First-principles data

Crystal	Symmetry	Method	Result
Eu2MgH6	P-3m1, No. 164	r²SCAN + SOC	orbital magnetic moment of europium with spins along c -0.063 Bohr magnetons; Eu orbital magnetic moment (spin quantization axis along a) -0.064 Bohr magnetons
Cr2Rh3Pt3	Pmmm, No. 47	r²SCAN + SOC	Cr orbital magnetic moment (spin quantization axis along b) 0.032 Bohr magnetons; Cr orbital magnetic moment (spin quantization axis along a) 0.038 Bohr magnetons
CoPt2	Pnma, No. 62	r²SCAN + SOC	orbital magnetic moment of cobalt with spins along c 0.068 Bohr magnetons; Co orbital magnetic moment (spin quantization axis along a) 0.056 Bohr magnetons